First-principles data

Al2SiO4F2 (space group Pnma, no. 62), conduction-band electrons by r2SCAN with spin–orbit coupling → maximum power factor divided by relaxation time at room temperature 2.8 ×10¹⁰ W/(m K² s), maximum power factor divided by relaxation time at 600 K 7.8 ×10¹⁰ W/(m K² s), maximum power factor divided by relaxation time at 900 K 14 ×10¹⁰ W/(m K² s)